First-principles data

Task: estimate the PET-MAD-S 1.6 (machine-learned potential) result for tetragonal calcium acetylide.
Answer: unit cell volume 97.34 Å³ and number of formula units Z 2

Task: estimate the hybrid DFT (HSE06) result for VMoF6 (vanadium molybdenum fluoride) (space group R-3, #148).
Answer: conventional cell volume (hexagonal axes) 337.3 Å³, number of atoms in the cell 24 and volume per atom 14.05 Å³

Q: What does r²SCAN+rVV10 give for Cr2TaMoC4 (chromium tantalum molybdenum carbide) (space group P2/m, #10)?
A: The unit cell volume (Z = 1) is 78.97 Å³ and the volume per atom is 9.871 Å³.

Q: What does DFT (r2SCAN) give for the La-Rh-Sn compound LaRhSn3 (space group I4mm, #107)?
A: The conventional cell volume (10 atoms) is 250.9 Å³ and the volume per atom is 25.09 Å³.

Task: estimate the DFT-PBEsol result for Ca7Ga3N2 (space group Cmmm).
Answer: unit-cell volume (Z = 2) 540.0 Å³

Task: estimate the PBE0 result for MgP2O6 (space group C2/c).
Answer: unit cell volume 859.0 Å³, number of atoms in the cell 72 and volume per atom 11.93 Å³

Q: What does DFT (r2SCAN) give for sodium cuprate(III) (space group Pnnm, #58)?
A: The volume of the unit cell (8 atoms) is 89.76 Å³.

Task: estimate the hybrid DFT (HSE06) result for Au4Sb2O5 (space group Pnna, #52).
Answer: volume of the unit cell 751.1 Å³ and number of atoms in the cell 44

Q: What does rev-vdW-DF2 give for 2H-tungsten(IV) selenide?
A: The conventional cell volume is 123.8 Å³ and the number of formula units Z is 2.

Task: estimate the r²SCAN+rVV10 result for NaPbSI (space group R3m).
Answer: volume of the conventional unit cell (hexagonal axes) 350.8 Å³, number of formula units Z 3 and volume per atom 29.23 Å³

Q: What does Stillinger-Weber (force field) give for CdHg2Zn2S5 (space group R3m)?
A: The unit-cell volume (hexagonal axes) is 683.6 Å³ and the number of atoms in the cell is 30.

Q: What does r²SCAN+rVV10 give for Hf4AlN2 (hafnium aluminum nitride) (space group Cmcm, #63)?
A: The unit cell volume (Z = 4) is 419.7 Å³ and the volume per atom is 14.99 Å³.

Task: estimate the r²SCAN+rVV10 result for HfGe4Bi5 (space group Pca2_1, #29).
Answer: conventional cell volume (80 atoms) 2251 Å³

Q: What does DFT (r2SCAN) give for ScSb5O14 (space group P2_1, #4)?
A: The volume of the unit cell (Z = 2) is 464.4 Å³.

Task: estimate the DFT-PBEsol result for BeCu2GeTe4 (space group I-42m, #121).
Answer: volume of the conventional unit cell (16 atoms) 401.5 Å³ and volume per atom 25.09 Å³

Task: estimate the optB88-vdW result for NaSrGaF6 (sodium strontium gallium fluoride) (space group P312, #149).
Answer: unit cell volume 134.0 Å³, number of formula units Z 1 and volume per atom 14.89 Å³

Task: estimate the DFT-PBEsol result for V2MoO8 (space group Cmm2).
Answer: unit cell volume 284.5 Å³ and number of formula units Z 2

Task: estimate the DFT (r2SCAN) result for KTlH2I4 (space group I422, #97).
Answer: conventional cell volume 549.1 Å³ and number of formula units Z 2

Task: estimate the DFT (r2SCAN) result for Hf3Si5 (hafnium silicide) (space group Cmcm, #63).
Answer: conventional cell volume (32 atoms) 523.8 Å³

Q: What does r²SCAN+U+rVV10 give for KCaMnBr6 (potassium calcium manganese bromide) (space group P-31c, #163)?
A: The unit cell volume is 591.7 Å³ and the number of formula units Z is 2.

Q: What does DFT (LDA) give for palladium?
A: The cell volume (4 atoms) is 56.84 Å³.

Q: What does DFT (r2SCAN) give for the Y-Ni-Cu compound Y2Ni2Cu (space group Immm, #71)?
A: The unit-cell volume (10 atoms) is 177.5 Å³ and the volume per atom is 17.75 Å³.

Q: What does OFR2 give for Mg2HfO4 (magnesium hafnium oxide) (space group C2/m, #12)?
A: The cell volume V (Z = 2) is 175.9 Å³.

Q: What does r²SCAN+rVV10 give for Ag2FeGaS4 (silver iron gallium sulfide) (space group I-4, #82)?
A: The unit-cell volume is 336.6 Å³ and the number of atoms in the cell is 16.

Q: What does DFT-PBE give for HfSnO4 (hafnium tin oxide) (space group R-3m, #166)?
A: The cell volume (hexagonal axes) is 200.5 Å³ and the number of formula units Z is 3.

Q: What does DFT (r2SCAN) give for the Mn-Al compound Mn3Al5 (space group Cmmm, #65)?
A: The volume of the conventional unit cell (16 atoms) is 226.4 Å³ and the volume per atom is 14.15 Å³.

Q: What does DFT (r2SCAN) give for Cu2ZnHfTe4 (copper zinc hafnium telluride) (space group I-4, #82)?
A: The conventional cell volume (16 atoms) is 456.8 Å³.

Task: estimate the DFT (r2SCAN) result for SrWN3 (space group C2/c).
Answer: conventional cell volume 768.8 Å³, number of atoms in the cell 40 and volume per atom 19.22 Å³

Q: What does DFT-PBE give for HgCdTe2 (mercury cadmium telluride) (space group P-4m2, #115)?
A: The unit cell volume is 146.4 Å³, the number of formula units Z is 1 and the volume per atom is 36.60 Å³.

Q: What does DFT (r2SCAN) give for RhPtNi2Ge2 (rhodium platinum nickel germanide) (space group P4mm, #99)?
A: The unit cell volume is 79.43 Å³ and the number of atoms in the cell is 6.

Q: What does DFT-PBEsol give for Li3PO4 (space group I-42m)?
A: The unit cell volume is 154.0 Å³, the number of atoms in the cell is 16 and the volume per atom is 9.625 Å³.

Q: What does DFT (LDA) give for the Cr-Pt compound CrPt (space group P4/mmm, #123) (remark: not the ground state; doubtful)?
A: The cell volume is 25.70 Å³ and the number of formula units Z is 1.